tetragonal Au6CuIn2 in P4_2/mnm; GGA-PBEsol; volume of the unit cell: 309.5 Å³; number of atoms in the cell: 18
orthorhombic ScVGaAs in Pmn2_1; PET-OMAD-S (machine-learned potential); volume of the unit cell: 128.7 Å³; number of atoms in the cell: 8
rhombohedral BeMg4S5 in R3m; GGA-PBEsol; volume of the unit cell (hexagonal axes): 624.3 Å³; number of atoms in the cell: 30
rhombohedral NaAsF6 in R-3; MACE-MPA-0 (machine-learned potential); volume of the unit cell (hexagonal axes, Z = 3): 338.1 Å³
Ag2AuCu5 in Amm2; PET-OMat-S (machine-learned potential); volume of the unit cell (16 atoms): 225.8 Å³
trigonal Li5B6C6 in P-31m; r²SCAN; volume of the unit cell: 136.7 Å³; number of atoms in the cell: 17
rhombohedral Al7AsSb6 in R3m; PET-MAD-S 1.6 (machine-learned potential); volume of the unit cell (hexagonal axes, Z = 3): 1200 Å³
monoclinic V2Se3 in C2/m; r2SCAN+rVV10; volume of the unit cell (Z = 4): 404.0 Å³
orthorhombic In2AlAsSb2 in F222; MACE-MPA-0 (machine-learned potential); volume of the unit cell (24 atoms): 604.2 Å³
Ga2AlAs3 in I-4m2; AM05; volume of the unit cell: 279.3 Å³; number of formula units Z: 2
tetragonal TaNb2IrNi2 in I4/mmm; GGA-PBEsol; volume of the unit cell (24 atoms): 347.6 Å³
Pd5Sb2 in C2/m; r²SCAN; volume of the unit cell: 475.7 Å³; number of formula units Z: 4; volume per atom: 16.99 Å³
rhombohedral Zr2Pb2AsS2 in R-3m; r2SCAN+rVV10; volume of the unit cell (hexagonal axes): 516.4 Å³; number of atoms in the cell: 21; volume per atom: 24.59 Å³
tetragonal Cs2KHfOF5 in I4mm; DFT-LDA; volume of the unit cell (20 atoms): 363.5 Å³; volume per atom: 18.17 Å³
B3 ZnO; DFT-LDA; volume of the unit cell: 89.75 Å³; number of atoms in the cell: 8
cubic RuSi2 in Fm-3m; vdW-DF-cx; volume of the unit cell: 183.6 Å³; number of atoms in the cell: 12
wurtzite GaN in P63mc; r2SCAN+rVV10; volume of the unit cell (Z = 2): 45.46 Å³; volume per atom: 11.37 Å³
monoclinic GaBP2 in Cm; GGA-PBEsol; volume of the unit cell (24 atoms): 367.6 Å³; volume per atom: 15.32 Å³
hexagonal ZrNi2Hg3 in P6/mmm; PET-OMat-S (machine-learned potential); volume of the unit cell (Z = 1): 113.4 Å³
hexagonal IrPd3 in P-6m2; DFT-LDA; volume of the unit cell: 113.1 Å³; number of atoms in the cell: 8
monoclinic Ti2GeSi3 in C2; GGA-PBEsol; volume of the unit cell: 170.6 Å³; number of formula units Z: 2
RuIr2Cu in P4/mmm; GGA-PBEsol; volume of the unit cell (4 atoms): 53.06 Å³
θ-Al2O3 in C2/m; PET-OMAD-S (machine-learned potential); volume of the unit cell: 188.7 Å³; number of formula units Z: 4
trigonal BaSn2Te3 in P-3m1; revTPSS; volume of the unit cell: 213.6 Å³; number of atoms in the cell: 6